DFT results

[HSE06+D3(BJ)] In2Sb2Te5Se [Pm]: cell volume V = 288.8 Å³, number of atoms in the cell = 10
[r2SCAN] AcCdInO4 [P4/nmm]: volume of the unit cell = 226.2 Å³, number of formula units Z = 2
[r2SCAN+U] KVO3 [C2/m]: volume of the unit cell (Z = 4) = 365.8 Å³, volume per atom = 18.29 Å³
[r2SCAN+rVV10] Cs4PuCl7 [C2/m]: unit cell volume = 942.2 Å³, number of formula units Z = 2
[HSE06] BaCuSbSe3 [P21/m]: cell volume (Z = 2) = 327.7 Å³
[r2SCAN] Ba2Mn2Bi2O [P63/mmc] (remark: not the ground state): cell volume (14 atoms) = 408.7 Å³, volume per atom = 29.19 Å³
[r2SCAN] YIn2SbO7 [Cmcm]: unit cell volume = 548.7 Å³, number of formula units Z = 4
[rVV10] titanium nitride bromide [R-3m]: volume of the conventional unit cell (hexagonal axes, Z = 6) = 299.2 Å³, volume per atom = 16.62 Å³
[PBEsol] Ba3RuSb2O6 [P-3m1]: unit cell volume = 200.0 Å³, number of atoms in the cell = 12
[r2SCAN] indium(III) selenide [P63mc]: volume of the unit cell (Z = 2) = 266.3 Å³, volume per atom = 26.63 Å³
[PBE] GdAl2Si2 [P-3m1]: unit cell volume (5 atoms) = 102.0 Å³, volume per atom = 20.41 Å³
[SCAN] Na3Li3TePo2 [Imm2]: volume of the unit cell (18 atoms) = 522.9 Å³
[r2SCAN] Li2Ti2VN5 [P-1]: unit cell volume (Z = 2) = 215.2 Å³
[PET-OMat-S (machine-learned potential)] Zn4SnGeSi2As8 [P1]: volume of the conventional unit cell = 380.4 Å³, number of formula units Z = 1
[r2SCAN+SOC] PdO2F [C2221]: conventional cell volume = 183.9 Å³, number of atoms in the cell = 16
[PBEsol] VW3 [Immm]: cell volume = 119.9 Å³, number of formula units Z = 2